Calculated properties

* B2Ir3U (P6/mmm): r²SCAN interband ε2 (0.5 eV) 65, interband ε2 (0.75 eV) 69, interband ε2 (1 eV) 42, interband ε2 (1.25 eV) 27, interband ε2 (1.5 eV) 23, interband ε2 (2 eV) 24
* DySb (Fm-3m), holes: HSE highest power factor over relaxation time (300 K) 0.17 ×10¹⁰ W/(m K² s), highest power factor over relaxation time (600 K) 0.77 ×10¹⁰ W/(m K² s), highest power factor over relaxation time (900 K) 1.7 ×10¹⁰ W/(m K² s)
* Cl2F4ReTl2 (C2/m): r2SCAN+rVV10 mean electron effective mass 8.30 m_e
* AuRuScZn (Pmmm): r²SCAN elastic constant (C11) 198 GPa, elastic constant (C12) 137 GPa, elastic constant (C13) 131 GPa, elastic constant (C22) 208 GPa, elastic constant (C23) 107 GPa, elastic constant (C33) 227 GPa
* CoSe4Ti2 (C2/m): r²SCAN computed band gap 0.00 eV
* Al2SbP (P-4m2): HSE06 + SOC undoped conductivity over relaxation time (a, 600 K) 0.00013 ×10¹⁸ per Ω m s, undoped conductivity over relaxation time (a, 900 K) 0.0079 ×10¹⁸ per Ω m s, undoped conductivity over relaxation time (c, 600 K) 0.00012 ×10¹⁸ per Ω m s, undoped conductivity over relaxation time (c, 900 K) 0.0072 ×10¹⁸ per Ω m s
* FeSeS (P21/c), at 300 K: r²SCAN lattice thermal conductivity 24 W/(m K), isotopically pure lattice thermal conductivity 26 W/(m K), lattice thermal conductivity in 100 nm grains 14 W/(m K), lattice thermal diffusivity 10 mm²/s, isochoric heat capacity 2.40 MJ/(m³ K), heat capacity weighted anharmonic linewidth percent of frequency 0.23
* Ag4ScSn (P6/mmm): r²SCAN electrons per atom (filled shells, Sc 3d) 1.9, band centre from the Fermi level (filled shells, Sc 3d) -1.75 eV, electrons per atom (filled shells, Ag 4d) 9.8, band centre from the Fermi level (filled shells, Ag 4d) -4.91 eV, electrons per atom (filled shells, Sn 5s) 1.6, band centre from the Fermi level (filled shells, Sn 5s) -7.34 eV